formula  symmetry  case  method  remark  result
amorphous Ge–As–Se (23 at.% Ge, 35 at.% As and 42 at.% Se)  -  -  r2SCAN+rVV10  a learned potential made the glass  S_vib(300 K) 4.70 k_B per atom; zero-point vibrational energy (ZPVE) 28.4 meV atom⁻¹
Ca2Pt3Cu  No. 166  -  r2SCAN meta-GGA  -  E_above_hull 0.0 meV atom⁻¹; E_coh 5.07 eV atom⁻¹; total DOS at the Fermi energy 0.50 per eV per atom; bare Sommerfeld coefficient 7.02 mJ/(mol K²); crystallographic density Dx 11.19 g cm⁻³; E_form (SOC) -0.865 eV atom⁻¹
NbMnP  Pnma  -  r2SCAN meta-GGA  -  Cv (T = 50 K) 9.0 J/(mol K); Cv (T = 100 K) 31.8 J/(mol K); Cv (T = 200 K) 57.0 J/(mol K); Cv (T = 298 K) 65.7 J/(mol K); Cv (T = 600 K) 72.3 J/(mol K); Cv (T = 1000 K) 73.8 J/(mol K)
Y2RuPt3Si4  No. 115  -  PBEsol+DMFT  -  electronic heat capacity coefficient 6.99 mJ/(mol K²)
Nb4Fe4Si7  I4/mmm  -  r2SCAN meta-GGA  -  E_above_hull 0.0 meV atom⁻¹; E_coh 5.67 eV atom⁻¹; total DOS at the Fermi energy 0.50 per eV per atom; bare Sommerfeld coefficient 17.5 mJ/(mol K²); crystallographic density Dx 6.63 g cm⁻³
Na3Co(CO3)(PO4)  P21  -  r2SCAN+U  -  Cv (T = 50 K) 42 J/(mol K); Cv (T = 100 K) 114 J/(mol K); Cv (T = 200 K) 188 J/(mol K); Cv (T = 298 K) 226 J/(mol K); Cv (T = 600 K) 283 J/(mol K); Cv (T = 1000 K) 307 J/(mol K)
Ca2Ni3As  No. 166  cell parameters taken from Ca2Rh3As  PBEsol+DMFT  -  electronic heat capacity coefficient 11.874 mJ/(mol K²)
ScZnGa2  No. 123  -  r2SCAN meta-GGA  -  E_above_hull 0.0 meV atom⁻¹; E_coh 3.30 eV atom⁻¹; total DOS at the Fermi energy 0.27 per eV per atom; bare Sommerfeld coefficient 2.56 mJ/(mol K²); crystallographic density Dx 6.29 g cm⁻³